DFT results

r2SCAN+rVV10 with HSE06 band edges gives Sc on the Mg site (Sc(Mg)) in rhombohedral Mg2BrCl3 (R-3m) (9e (0.5, 0, 0)) a PL FWHM (300 K, hole capture, initial charge 0) of 0.51 eV.
r2SCAN+rVV10 with HSE06 band edges predicts that a Zn interstitial (Zn(i)) in wurtzite ZnTe (P6_3mc) has an emission FWHM at 300 K for electron capture in charge state +1 of 0.22 eV.
r2SCAN with HSE06 band edges gives a missing F atom (v(F)) in rhombohedral TaLiF6 (R-3) a PL FWHM (300 K, hole capture, initial charge 0) of 0.82 eV.
r2SCAN with HSE06 band edges predicts that a missing Br atom (v(Br)) in orthorhombic MgLi2Br4 (Cmmm) (4g site at (0.26, 0, 0)) has a PL FWHM (300 K, hole capture, initial charge 0) of 0.69 eV.
r2SCAN with HSE06 band edges gives K on Ba's site in Ba2MgSi2O7 (P-421m) (remark: further charges may be stable) an emission FWHM at 300 K for electron capture in charge state 0 of 0.74 eV.
r2SCAN with HSE06 band edges gives Sb vacancy in Mg2InSbN4 (Pmn21) (remark: further charges may be stable) an emission FWHM at 300 K for electron capture in charge state +3 of 0.48 eV.
r2SCAN with HSE06 band edges gives a missing Sr atom (v(Sr)) in orthorhombic TaRhSr4O8 (Cmmm) (4j site at (0, 0.15, 0.5)) (remark: further charges may be stable) an emission FWHM at 300 K for electron capture in charge state -1 of 0.56 eV.
r2SCAN with HSE06 band edges predicts that Si on the Sb site (Si(Sb)) in double perovskite ScBa2SbO6 (remark: further charges may be stable) has an emission FWHM at 300 K for electron capture in charge state 0 of 0.70 eV.
HSE06 predicts that Fe on Ga's site in ZnInGaO4 (R3m) has an emission FWHM at 300 K for electron capture in charge state +1 of 0.69 eV.
r2SCAN+rVV10 with HSE06 band edges predicts that a Te interstitial (Te(i)) in tetragonal NaCsTe (P4/nmm) (remark: further charges may be stable) has a PL FWHM (300 K, hole capture, initial charge -2) of 0.44 eV.
r2SCAN+rVV10 with HSE06 band edges gives Nb on Ti's site in Li3TlTiS4 (P-43m) a PL FWHM (300 K, hole capture, initial charge 0) of 0.38 eV.
r2SCAN+rVV10 with HSE06 band edges gives a missing S atom (v(S)) in monoclinic Ge2P2S6 (Pc) (crystallographic site 2a located at 0.97, 0.23, 0.55) (remark: further charges may be stable) a PL FWHM (300 K, hole capture, initial charge -1) of 0.38 eV.
r2SCAN with HSE06 band edges predicts that Li on Ca's site in CaSn(BO3)2 (R-3) (remark: further charges may be stable) has an emission FWHM at 300 K for electron capture in charge state 0 of 0.83 eV.
r2SCAN with HSE06 band edges gives F on the O site (F(O)) in zircon-type VLuO4 (remark: further charges may be stable) a PL FWHM (300 K, hole capture, initial charge 0) of 0.72 eV.
r2SCAN with HSE06 band edges gives W on Ta's site in Bi3TaO7 (P-1) (site 1b at 0 0 0.5) (remark: further charges may be stable) a PL FWHM (300 K, hole capture, initial charge 0) of 0.61 eV.
r2SCAN+rVV10 with HSE06 band edges gives an As-on-Ga antisite (As(Ga)) in chalcopyrite GaInAs2 (remark: further charges may be stable) an emission FWHM at 300 K for electron capture in charge state +2 of 0.23 eV.